Calculated properties

r2SCAN + spin-orbit coupling predicts that free carriers (electrons) in SnV4O12 (space group #5) (remark: The electrons are so heavy that they may hop rather than move in bands, which the calculation assumes) has a thermoelectric power (TEP) at 300 K with doping of 1e+18 per cubic centimetre of -744 μV/K, a thermoelectric power (TEP) at 300 K with doping of 1e+19 per cubic centimetre of -546 μV/K, a thermoelectric power (TEP) at 300 K with doping of 1e+20 per cubic centimetre of -348 μV/K and a thermoelectric power (TEP) at 300 K with doping of 1e+21 per cubic centimetre of -148 μV/K.

r2SCAN + spin-orbit coupling predicts that holes in Na2UF8 (space group I4/mmm) (remark: The holes are so heavy that they may hop rather than move in bands, which the calculation assumes) has a thermoelectric power (TEP) at 300 K with doping of 1e+18 per cubic centimetre of 699 μV/K, a thermoelectric power (TEP) at 300 K with doping of 1e+19 per cubic centimetre of 501 μV/K, a thermoelectric power (TEP) at 300 K with doping of 1e+20 per cubic centimetre of 306 μV/K and a thermoelectric power (TEP) at 300 K with doping of 1e+21 per cubic centimetre of 135 μV/K.

HSE06 + spin-orbit coupling gives holes in Cs2ZrO3 (space group Cmcm) a thermoelectric power (TEP) at 300 K with doping of 1e+18 per cubic centimetre of 744 μV/K, a thermoelectric power (TEP) at 300 K with doping of 1e+19 per cubic centimetre of 546 μV/K, a thermoelectric power (TEP) at 300 K with doping of 1e+20 per cubic centimetre of 351 μV/K and a thermoelectric power (TEP) at 300 K with doping of 1e+21 per cubic centimetre of 174 μV/K.

r2SCAN + spin-orbit coupling predicts that p-type transport in sodium aluminium diphosphate (space group #14) has a thermoelectric power (TEP) at 300 K with doping of 1e+18 per cubic centimetre of 682 μV/K, a thermoelectric power (TEP) at 300 K with doping of 1e+19 per cubic centimetre of 484 μV/K, a thermoelectric power (TEP) at 300 K with doping of 1e+20 per cubic centimetre of 286 μV/K and a thermoelectric power (TEP) at 300 K with doping of 1e+21 per cubic centimetre of 97 μV/K.

r2SCAN + spin-orbit coupling gives free carriers (electrons) in Th3Sb4 (space group #220) (remark: The undoped crystal's own electrons and holes change the coefficient by 10 μV/K or more up to 10¹⁹ per cm³ at 300 K, up to 10²⁰ at 600 K and up to 10²⁰ at 900 K, and the second set's often at heavier doping and lower temperature too. Those values, of which some even have their sign reversed, hang on the gap, and on giving electrons and holes the same relaxation time. r2SCAN usually makes a gap too narrow. HSE06 gives these bands a gap of 0.07 eV) a thermoelectric power (TEP) at 300 K with doping of 1e+18 per cubic centimetre of -44 μV/K, a thermoelectric power (TEP) at 300 K with doping of 1e+19 per cubic centimetre of -186 μV/K, a thermoelectric power (TEP) at 300 K with doping of 1e+20 per cubic centimetre of -73 μV/K and a thermoelectric power (TEP) at 300 K with doping of 1e+21 per cubic centimetre of -34 μV/K.

HSE06 + spin-orbit coupling predicts that p-type transport in CaGa2TeO6 (space group #15) has a thermoelectric power (TEP) at 300 K with doping of 1e+18 per cubic centimetre of 745 μV/K, a thermoelectric power (TEP) at 300 K with doping of 1e+19 per cubic centimetre of 547 μV/K, a thermoelectric power (TEP) at 300 K with doping of 1e+20 per cubic centimetre of 349 μV/K and a thermoelectric power (TEP) at 300 K with doping of 1e+21 per cubic centimetre of 159 μV/K.

r2SCAN + spin-orbit coupling predicts that p-type transport in rhombohedral yttrium oxide fluoride has a thermoelectric power (TEP) at 300 K with doping of 1e+18 per cubic centimetre of 727 μV/K, a thermoelectric power (TEP) at 300 K with doping of 1e+19 per cubic centimetre of 529 μV/K, a thermoelectric power (TEP) at 300 K with doping of 1e+20 per cubic centimetre of 331 μV/K and a thermoelectric power (TEP) at 300 K with doping of 1e+21 per cubic centimetre of 136 μV/K.

r2SCAN + spin-orbit coupling predicts that p-type transport in Y3PO3 (space group #12) has a thermoelectric power (TEP) at 300 K with doping of 1e+18 per cubic centimetre of 561 μV/K, a thermoelectric power (TEP) at 300 K with doping of 1e+19 per cubic centimetre of 363 μV/K, a thermoelectric power (TEP) at 300 K with doping of 1e+20 per cubic centimetre of 174 μV/K and a thermoelectric power (TEP) at 300 K with doping of 1e+21 per cubic centimetre of 50 μV/K.

r2SCAN + spin-orbit coupling gives electrons in C6H16N2O10Te2V2 (space group P-1) a thermoelectric power (TEP) at 300 K with doping of 1e+18 per cubic centimetre of -687 μV/K, a thermoelectric power (TEP) at 300 K with doping of 1e+19 per cubic centimetre of -488 μV/K, a thermoelectric power (TEP) at 300 K with doping of 1e+20 per cubic centimetre of -289 μV/K and a thermoelectric power (TEP) at 300 K with doping of 1e+21 per cubic centimetre of -88 μV/K.

r2SCAN + spin-orbit coupling gives free carriers (electrons) in Li2AgSn2 (space group #141) (remark: The undoped crystal's own electrons and holes change the coefficient by 10 μV/K or more up to 10²¹ per cm³ at 300 K, up to 10²¹ at 600 K and up to 10²¹ at 900 K, and the second set's often at heavier doping and lower temperature too. Those values, of which some even have their sign reversed, hang on the overlap, and on giving electrons and holes the same relaxation time. r2SCAN can close a real gap) a thermoelectric power (TEP) at 300 K with doping of 1e+20 per cubic centimetre of 5 μV/K and a thermoelectric power (TEP) at 300 K with doping of 1e+21 per cubic centimetre of 5 μV/K.

r2SCAN + spin-orbit coupling predicts that p-type transport in Ba2MgAsP (space group #36) has a thermoelectric power (TEP) at 300 K with doping of 1e+18 per cubic centimetre of 463 μV/K, a thermoelectric power (TEP) at 300 K with doping of 1e+19 per cubic centimetre of 272 μV/K, a thermoelectric power (TEP) at 300 K with doping of 1e+20 per cubic centimetre of 125 μV/K and a thermoelectric power (TEP) at 300 K with doping of 1e+21 per cubic centimetre of 60 μV/K.

HSE06 + spin-orbit coupling predicts that electrons in W2SeS3 (space group P-6m2) has a thermoelectric power (TEP) at 300 K with doping of 1e+18 per cubic centimetre of -537 μV/K, a thermoelectric power (TEP) at 300 K with doping of 1e+19 per cubic centimetre of -339 μV/K, a thermoelectric power (TEP) at 300 K with doping of 1e+20 per cubic centimetre of -149 μV/K and a thermoelectric power (TEP) at 300 K with doping of 1e+21 per cubic centimetre of -50 μV/K.

HSE06 + spin-orbit coupling predicts that p-type transport in AuInS2 (space group #194) has a thermoelectric power (TEP) at 300 K with doping of 1e+18 per cubic centimetre of 659 μV/K, a thermoelectric power (TEP) at 300 K with doping of 1e+19 per cubic centimetre of 461 μV/K, a thermoelectric power (TEP) at 300 K with doping of 1e+20 per cubic centimetre of 263 μV/K and a thermoelectric power (TEP) at 300 K with doping of 1e+21 per cubic centimetre of 79 μV/K.

r2SCAN + spin-orbit coupling gives holes in Na2HPO3 (space group P21/c) (remark: The holes are so heavy that they may hop rather than move in bands, which the calculation assumes) a thermoelectric power (TEP) at 300 K with doping of 1e+18 per cubic centimetre of 755 μV/K, a thermoelectric power (TEP) at 300 K with doping of 1e+19 per cubic centimetre of 557 μV/K, a thermoelectric power (TEP) at 300 K with doping of 1e+20 per cubic centimetre of 360 μV/K and a thermoelectric power (TEP) at 300 K with doping of 1e+21 per cubic centimetre of 176 μV/K.

HSE06 + spin-orbit coupling predicts that p-type transport in CuSnAsS4 (space group #74) has a thermoelectric power (TEP) at 300 K with doping of 1e+18 per cubic centimetre of 627 μV/K, a thermoelectric power (TEP) at 300 K with doping of 1e+19 per cubic centimetre of 429 μV/K, a thermoelectric power (TEP) at 300 K with doping of 1e+20 per cubic centimetre of 236 μV/K and a thermoelectric power (TEP) at 300 K with doping of 1e+21 per cubic centimetre of 62 μV/K.

HSE06 + spin-orbit coupling gives p-type transport in cubic antiperovskite Rb3OBr a thermoelectric power (TEP) at 300 K with doping of 1e+18 per cubic centimetre of 715 μV/K, a thermoelectric power (TEP) at 300 K with doping of 1e+19 per cubic centimetre of 517 μV/K, a thermoelectric power (TEP) at 300 K with doping of 1e+20 per cubic centimetre of 322 μV/K and a thermoelectric power (TEP) at 300 K with doping of 1e+21 per cubic centimetre of 153 μV/K.